θ-alumina, Liᵢ migration, 1+ charge state
functional: HSE06
remark: this method missed its lab check
migration barrier along [0 1 0]: 0.37 eV

bulk 2H-molybdenum disulfide, Arᵢ migration, neutral charge state
functional: r²SCAN
remark: r2SCAN's barrier changed by -0.35 eV from the smaller supercell to the larger, so it may not be converged in the cell's size; this method missed its lab check
energy barrier for diffusion within the (0 0 1) plane: 1.41 eV

zinc blende boron arsenide, Brᵢ migration, 1- charge state
functional: HSE06
remark: this method missed its lab check
energy barrier for migration in three dimensions: 1.11 eV

wurtzite zinc oxide, Sᵢ migration, 2+ charge state
functional: HSE06
remark: In earlier runs, with structures that HSE06 relaxed itself, its barrier was 1.14 eV, so r2SCAN's may not suit this or the later methods; this method missed its lab check
energy barrier for diffusion within the (0 0 1) plane: 1.30 eV

zinc blende cadmium telluride, Ptᵢ migration, neutral charge state
functional: RPA+ on HSE06's orbitals
remark: this method missed its lab check
energy barrier for migration in three dimensions: 0.54 eV

GaAs, P migration by the vacancy mechanism, zinc-blende, on As's site, paired with a vacancy of As, charge +1
functional: RPA+ on HSE06's orbitals
remark: this method missed its lab check
energy barrier for migration in three dimensions: 2.59 eV

fluorite-type calcium fluoride, Oᵢ migration, neutral charge state
functional: RPA+ on r²SCAN's orbitals
remark: this method missed its lab check
energy barrier for migration in three dimensions: 0.56 eV

orthorhombic disilicon dinitride oxide, Alᵢ migration, 3+ charge state
functional: RPA+ on HSE06's orbitals
remark: this method missed its lab check
migration barrier along [0 0 1]: 0.80 eV

SnO2, B migration by the interstitial mechanism, rutile, charge +3
functional: RPA+ on r²SCAN's orbitals
remark: this method missed its lab check
migration barrier along [0 0 1]: 1.01 eV

BN, Zr migration by the interstitial mechanism, zinc-blende, charge +2
functional: RPA+ on HSE06's orbitals
remark: this method missed its lab check
energy barrier for migration in three dimensions: 3.58 eV

orthorhombic lanthanum monogermanide (LaGe) [Pnma], Ge vacancy (Va_Ge) diffusion, path: the easiest
functional: r²SCAN on a learned potential's paths
migration energy barrier: 0.77 eV

SrTiO3, Sr migration by the vacancy mechanism, tetragonal, charge -2
functional: RPA+ on HSE06's orbitals
remark: In 80 sites r2SCAN's value is 4.21 eV, so it may not be converged with the cell's size; r2SCAN's value in the smaller cell, where this and the later corrections are taken, differs from the larger cell's by 0.23 eV; not checked against measurements
migration barrier for a nearest-neighbor hop of 3.90 Å: 4.13 eV

ordered zinc blende InGaAs₂, Hfᵢ migration, 2+ charge state
functional: RPA+ on r²SCAN's orbitals
energy barrier for diffusion within the (0 0 1) plane: 1.09 eV

β-gallium oxide, Tiᵢ migration, 2+ charge state
functional: r²SCAN
remark: In r2SCAN a form with the displaced host atom further from the guest, or the host further rearranged, lies up to 0.2 eV below the lowest compact form; In r2SCAN, at the highest saddle, a mostly filled level lies 0.21 eV above the host's conduction edge, so with that method's gap the defect may not hold this charge there; The program warned of excitonic_instability at the lowest form or on the highest hop, so an electronic state may not be the lowest; At the highest saddle the closed shell isn't the lowest electronic state
migration barrier along [0 0 1]: 1.23 eV
upper bound to the energy barrier for 2D migration in the (1 0 0) plane: 1.63 eV
upper-bound migration barrier for 3D percolation: 2.13 eV

HfO2 [Pca21], Fe migration by the interstitial mechanism, polar orthorhombic, charge 0, unpaired electrons: 2
functional: r²SCAN
migration barrier along [0 0 1]: 1.57 eV
upper bound to the energy barrier for 2D migration in the (0 1 0) plane: 1.82 eV
upper-bound migration barrier for 3D percolation: 3.13 eV

zircon-type ZrSiO₄, Coᵢ migration, 1+ charge state, unpaired electrons: 2
functional: HSE06
remark: By the program's test, r2SCAN's top is a crossing of two electronic states, and not a smooth saddle
migration barrier along [0 0 1]: 0.60 eV